Simulation summary

3R-TaSe2 (R3m) | r²SCAN+rVV10 | volume of the conventional unit cell (hexagonal axes): 201.2 Å³ | number of atoms in the cell: 9
tetragonal TaRb2FrO4 (I-42m, #121) | MS1 | volume of the conventional unit cell (16 atoms): 394.2 Å³
tetragonal CuCoAs (P4/nmm, #129) | PBEsol | volume of the conventional unit cell (6 atoms): 76.50 Å³
tetragonal PtNi2Zr5 (P-4m2, #115) | r2SCAN | volume of the conventional unit cell: 145.6 Å³ | number of formula units Z: 1